First-principles data

r2SCAN predicts that Ge3SiO8 [P3221] (remark: signs depend on the cell's orientation) has an electronic part of the linear electro-optic coefficient r11 of 0.66 pm/V and an electronic part of the linear electro-optic coefficient r41 of 0.00 pm/V.

r2SCAN gives LiScP₂O₇ (lithium scandium pyrophosphate) [P2₁] (remark: signs depend on the cell's orientation) an electronic part of the linear electro-optic coefficient r22 of 0.41 pm/V, an electronic part of the linear electro-optic coefficient r32 of 0.18 pm/V, an electronic part of the linear electro-optic coefficient r43 of 0.18 pm/V, an electronic part of the linear electro-optic coefficient r61 of -0.41 pm/V, an electronic part of the linear electro-optic coefficient r63 of -0.20 pm/V and an electronic part of the linear electro-optic coefficient r52 of -0.21 pm/V.

r2SCAN predicts that Sr₂MgSnO₅ [Cmc2₁] (remark: signs depend on the cell's orientation) has an electronic part of the linear electro-optic coefficient r33 of 0.07 pm/V, an electronic part of the linear electro-optic coefficient r13 of 0.27 pm/V, an electronic part of the linear electro-optic coefficient r42 of -0.70 pm/V, an electronic part of the linear electro-optic coefficient r51 of 0.30 pm/V and an electronic part of the linear electro-optic coefficient r23 of -0.64 pm/V.

r2SCAN predicts that Y2GeMoO8 [I-4] (remark: signs depend on the cell's orientation) has an electronic part of the linear electro-optic coefficient r41 of -0.66 pm/V, an electronic part of the linear electro-optic coefficient r63 of -0.61 pm/V, an electronic part of the linear electro-optic coefficient r51 of -0.28 pm/V and an electronic part of the linear electro-optic coefficient r13 of -0.26 pm/V.

r2SCAN gives SrAl₂Sb₂O₇ [R32] (remark: signs depend on the cell's orientation) an electronic part of the linear electro-optic coefficient r11 of 0.84 pm/V and an electronic part of the linear electro-optic coefficient r41 of 0.00 pm/V.

r2SCAN predicts that BaAg₂GeS₄ [I4̄2m] (remark: signs depend on the cell's orientation) has an electronic part of the linear electro-optic coefficient r41 of 1.06 pm/V and an electronic part of the linear electro-optic coefficient r63 of 0.88 pm/V.

r2SCAN predicts that ZrPtGe [F4̄3m] (remark: signs depend on the cell's orientation) has an electronic part of the linear electro-optic coefficient r41 of 1.76 pm/V.

r2SCAN gives Ca₂AgBiS₄ [Fmm2] (remark: signs depend on the cell's orientation) an electronic part of the linear electro-optic coefficient r51 of 5.34 pm/V, an electronic part of the linear electro-optic coefficient r33 of -1.18 pm/V, an electronic part of the linear electro-optic coefficient r13 of 4.89 pm/V, an electronic part of the linear electro-optic coefficient r23 of 0.72 pm/V and an electronic part of the linear electro-optic coefficient r42 of 0.64 pm/V.

r2SCAN predicts that Ba₃CrO₆ [Cmc2₁] (remark: signs depend on the cell's orientation) has an electronic part of the linear electro-optic coefficient r33 of 7.62 pm/V, an electronic part of the linear electro-optic coefficient r51 of -4.38 pm/V, an electronic part of the linear electro-optic coefficient r13 of -5.10 pm/V, an electronic part of the linear electro-optic coefficient r42 of -0.55 pm/V and an electronic part of the linear electro-optic coefficient r23 of -0.69 pm/V.

r2SCAN predicts that La₃Si₆N₁₁ [P4bm] (remark: signs depend on the cell's orientation) has an electronic part of the linear electro-optic coefficient r33 of 0.27 pm/V, an electronic part of the linear electro-optic coefficient r13 of -0.57 pm/V and an electronic part of the linear electro-optic coefficient r51 of -0.61 pm/V.

r2SCAN predicts that Be2SnGeP4 [I-4] (remark: signs depend on the cell's orientation) has an electronic part of the linear electro-optic coefficient r63 of -1.29 pm/V, an electronic part of the linear electro-optic coefficient r41 of -1.34 pm/V, an electronic part of the linear electro-optic coefficient r51 of 0.23 pm/V and an electronic part of the linear electro-optic coefficient r13 of 0.23 pm/V.

r2SCAN and r2SCAN+rVV10 gives TlTbP₂Se₆ [P2₁] (remark: signs depend on the cell's orientation) an electronic part of the linear electro-optic coefficient r22 of -2.85 pm/V, an electronic part of the linear electro-optic coefficient r61 of -0.27 pm/V, an electronic part of the linear electro-optic coefficient r43 of -0.78 pm/V, an electronic part of the linear electro-optic coefficient r12 of -0.27 pm/V, an electronic part of the linear electro-optic coefficient r63 of 0.15 pm/V and an electronic part of the linear electro-optic coefficient r32 of -0.76 pm/V.

r2SCAN and r2SCAN+rVV10 gives AgInSiSe4 [I-4] (remark: signs depend on the cell's orientation) an electronic part of the linear electro-optic coefficient r41 of -2.95 pm/V, an electronic part of the linear electro-optic coefficient r63 of -2.91 pm/V, an electronic part of the linear electro-optic coefficient r13 of 2.03 pm/V and an electronic part of the linear electro-optic coefficient r51 of 2.06 pm/V.

r2SCAN and r2SCAN+rVV10 predicts that KAs [P2₁2₁2₁] (remark: signs depend on the cell's orientation) has an electronic part of the linear electro-optic coefficient r41 of 2.03 pm/V, an electronic part of the linear electro-optic coefficient r52 of 1.17 pm/V and an electronic part of the linear electro-optic coefficient r63 of 1.15 pm/V.

r2SCAN gives ordered ZnSe₀.₅S₀.₅ [R3m] (remark: signs depend on the cell's orientation) an electronic part of the linear electro-optic coefficient r33 of -2.11 pm/V, an electronic part of the linear electro-optic coefficient r22 of 1.41 pm/V, an electronic part of the linear electro-optic coefficient r51 of 0.97 pm/V and an electronic part of the linear electro-optic coefficient r13 of 0.97 pm/V.

r2SCAN gives BiNb₃(PO₄)₆ [R3] (remark: signs depend on the cell's orientation) an electronic part of the linear electro-optic coefficient r33 of 0.75 pm/V, an electronic part of the linear electro-optic coefficient r11 of -0.43 pm/V, an electronic part of the linear electro-optic coefficient r13 of -0.28 pm/V, an electronic part of the linear electro-optic coefficient r22 of -0.41 pm/V, an electronic part of the linear electro-optic coefficient r41 of 0.00 pm/V and an electronic part of the linear electro-optic coefficient r51 of -0.29 pm/V.

r2SCAN predicts that Sr₃WN₄ [Pmn2₁] (remark: signs depend on the cell's orientation) has an electronic part of the linear electro-optic coefficient r33 of 1.85 pm/V, an electronic part of the linear electro-optic coefficient r23 of -1.08 pm/V, an electronic part of the linear electro-optic coefficient r13 of -1.10 pm/V, an electronic part of the linear electro-optic coefficient r51 of -1.09 pm/V and an electronic part of the linear electro-optic coefficient r42 of -1.06 pm/V.

r2SCAN gives Y₂MgSnO₆ [R3] (remark: signs depend on the cell's orientation) an electronic part of the linear electro-optic coefficient r13 of 0.26 pm/V, an electronic part of the linear electro-optic coefficient r22 of 0.02 pm/V, an electronic part of the linear electro-optic coefficient r11 of -0.26 pm/V, an electronic part of the linear electro-optic coefficient r33 of -0.22 pm/V, an electronic part of the linear electro-optic coefficient r51 of 0.27 pm/V and an electronic part of the linear electro-optic coefficient r41 of 0.00 pm/V.

r2SCAN and r2SCAN+rVV10 predicts that ScAlSe₃ [Ama2] (remark: signs depend on the cell's orientation) has an electronic part of the linear electro-optic coefficient r33 of 1.27 pm/V, an electronic part of the linear electro-optic coefficient r23 of 0.06 pm/V, an electronic part of the linear electro-optic coefficient r51 of -0.91 pm/V, an electronic part of the linear electro-optic coefficient r13 of -0.91 pm/V and an electronic part of the linear electro-optic coefficient r42 of 0.04 pm/V.